Calculated properties

Calculations on In3Se3S [R-3m, no. 166] with DFT-r2SCAN yield a volume of the conventional unit cell (hexagonal axes, Z = 6) of 1124 Å³ and a volume per atom of 26.76 Å³.
Calculations on AuSe3 [P4/mmm, no. 123] with PBE+D3(BJ) yield a volume of the conventional unit cell of 86.02 Å³ and a number of atoms in the cell of 4.
Calculations on ZnInAlTe4 [I-4] with r2SCAN+rVV10 yield a volume of the conventional unit cell (Z = 2) of 445.3 Å³.
Calculations on Pd2Pt5Al [Pbam] with DFT-r2SCAN yield a volume of the conventional unit cell of 238.7 Å³ and a number of atoms in the cell of 16.
With DFT-r2SCAN, we obtain for Sr4SeTe2S [Cmmm, no. 65] a volume of the conventional unit cell of 538.6 Å³ and a number of atoms in the cell of 16.
Calculations on Ga4In3Ni3 [Im-3m, no. 229] with DFT-r2SCAN yield a volume of the conventional unit cell of 662.8 Å³ and a number of atoms in the cell of 40.
With DFT-r2SCAN, we obtain for In2AlN2P [Imm2, no. 44] a volume of the conventional unit cell of 199.7 Å³ and a number of formula units Z of 2.
Calculations on Mn3MgLi2O8 [R-3m, no. 166] with DFT-PBE yield a volume of the conventional unit cell (hexagonal axes) of 423.2 Å³ and a number of atoms in the cell of 42.
Calculations on LiAgO2H2 [C2, no. 5] with DFT-HSE06 yield a volume of the conventional unit cell of 131.5 Å³, a number of atoms in the cell of 12 and a volume per atom of 10.96 Å³.
Calculations on Zn2Rh4MnZr [P4/mmm, no. 123] with DFT-r2SCAN yield a volume of the conventional unit cell (Z = 1) of 115.5 Å³ and a volume per atom of 14.44 Å³.
With MACE-MPA-0 (machine-learned potential), we obtain for GaAuO2 [P6_3/mmc, no. 194] a volume of the conventional unit cell of 101.1 Å³, a number of atoms in the cell of 8 and a volume per atom of 12.64 Å³.
With DFT-r2SCAN, we obtain for AlIn2Y2N5 [R-3m, no. 166] a volume of the conventional unit cell (hexagonal axes) of 376.4 Å³, a number of formula units Z of 3 and a volume per atom of 12.55 Å³.
Calculations on Au3Zr [P6_3/mmc, no. 194] with DFT-HSE06 yield a volume of the conventional unit cell (8 atoms) of 147.8 Å³.
With DFT-r2SCAN, we obtain for Co21Sc2B6 [Fm-3m, no. 225] a volume of the conventional unit cell (116 atoms) of 1166 Å³.
With r2SCAN+U, we obtain for Ga2MnSrO6 [I4_1/a, no. 88] a volume of the conventional unit cell of 1092 Å³ and a number of formula units Z of 8.
Calculations on WCrB2 [I4_1md, no. 109] with SevenNet-0 (machine-learned potential) yield a volume of the conventional unit cell (16 atoms) of 152.5 Å³.